Ti1.5Nb1.5Se4 [P63/m, hexagonal], substitutionally disordered alloy
functional: r²SCAN
average magnitude of the local Ti spin moment (atomic spheres): 0.31 μ_B
average magnitude of the local Nb spin moment (atomic spheres): 0.08 μ_B